Computed values

DFT-PBE predicts that aluminium niobate (AlNbO4) in P-4m2, tetragonal has a unit cell volume of 60.65 Å³ and a number of atoms in the cell of 6.
PET-OMAD-S (machine-learned potential) predicts that ScTiCu4SiAl in P4/mmm, tetragonal has a unit cell volume of 107.2 Å³ and a number of formula units Z of 1.
DFT-PBE predicts that Zr3Si2B4 in Immm has a unit cell volume of 222.8 Å³ and a number of atoms in the cell of 18.
PET-OMat-S (machine-learned potential) gives Pt6Co5Si in Cmmm, orthorhombic a unit cell volume of 324.8 Å³ and a number of formula units Z of 2.